| formula | space group | system | functional | result |
|---|---|---|---|---|
| ε-Fe$_5$Al$_8$ | - | T = 600 K | DFT-r2SCAN | median free path (heat carriers) 1.3 nm; median speed (heat carriers) 2.8 km/s; median lifetime (heat carriers) 0.58 ps |
| K2Cu(CO3)2 | Fdd2 | - | DFT-r2SCAN | rms displacement at 298 K (K, a) 0.139 Å; rms displacement at 298 K (K, b) 0.128 Å; rms displacement at 298 K (K, c) 0.151 Å; rms displacement at 298 K (Cu, a) 0.111 Å; rms displacement at 298 K (Cu, b) 0.087 Å; rms displacement at 298 K (Cu, c) 0.124 Å |
| In$_2$Al$_2$SbAs$_3$ | No. 115 | -1.5% uniaxial strain parallel to [001] | DFT-HSE06 | lowest optical phonon at the zone centre (negative if imaginary) 41.51 cm⁻¹ |
| cobalt dioxide (CoO$_2$) | No. 60 | - | DFT-HSE06 | sizes of the largest moments within atomic spheres (O) 0.40 μB; sizes of the largest moments within atomic spheres (Co) 0.16 μB |
| AgCu$_2$NbSe$_4$ | No. 111 | native Se interstitial (Se$_{\mathrm{i}}$) | DFT-HSE06 | transition level above valence band (+1/0) 0.19 eV; transition level below conduction band (+1/0) 1.83 eV; transition level above valence band (0/-1) 1.94 eV; transition level below conduction band (0/-1) 0.08 eV |
| C16H20O | P21 | - | r2SCAN+rVV10 | bulk over shear modulus 2.45; longitudinal sound speed 3.75 km/s; transverse sound speed 1.93 km/s; mean sound speed 2.16 km/s; Debye temperature 314 K; minimum lattice thermal conductivity 1.0 W/(m K) |
| Ca3SiO | Imma | F on O's site, in the growth that favours it most | r2SCAN with HSE06 band edges | formation energy with Fermi level at valence band top (charge +1) 0.25 eV; formation energy with Fermi level at valence band top (charge 0) 0.84 eV |
| rhombohedral KHoS$_2$(10$\bar{1}$4) covered by tetragonal NbRu(111) | - | - | r2SCAN+rVV10 | shortest distance across 2.42 Å; interface dipole 1.50 eV |
| Cmc21 Si2N2O(110) on F-43m ZnS(110) | - | - | r2SCAN+rVV10 | work of separation 0.81 J/m²; shortest distance across 1.92 Å; interface dipole 0.83 eV |
| SrPd3Al2 | P6/mmm | - | DFT-r2SCAN | field gradient Vzz (Sr) 4.09 ×10²¹ V/m²; field gradient's asymmetry (Sr) 0.00; quadrupole coupling size (Sr) 30.1 MHz; highest NQR line (Sr) 5.02 MHz; field gradient Vzz (Pd) -6.43 ×10²¹ V/m²; field gradient's asymmetry (Pd) 0.22 |
| Ba$_3$Pt$_4$Bi$_4$ | No. 2 | - | r2SCAN+rVV10 | resistivity times mean free path along worst axis 33.0 ×10⁻¹⁶ Ω m² |
| WMn$_3$B$_4$ | No. 6 | - | DFT-r2SCAN | bulk modulus 255 GPa |
| ZnSnP2 | P-4m2 | +2% biaxial strain in the (001) plane | DFT-PBEsol | volume 23 Å³ per atom |
| CaLaN4 | C2 | - | DFT-r2SCAN | elastic constant (C44) 47.1 GPa; elastic constant (C55) 44.0 GPa; elastic constant (C66) 32.9 GPa; elastic constant (C15) -32.7 GPa; elastic constant (C25) 12.5 GPa; elastic constant (C35) -10.2 GPa |
| Sm$_3$InN | No. 221 | - | DFT-r2SCAN | highest phonon frequency 434 cm-1; mean phonon frequency 158 cm-1; Debye temperature of the mean phonon frequency 302 K; widest phonon gap 133 cm-1; zero point energy 29.3 meV/atom; isochoric specific heat at 298 K 0.201 J/(g K) |
| Y$_2$WN$_4$ | No. 62 | - | DFT-r2SCAN | volume 15 Å³ per atom |